DFT results

According to WC, Co3N [P6322] (remark: other calculations of this phase find no net moment) has a total magnetic moment per formula unit of 2.65 μB.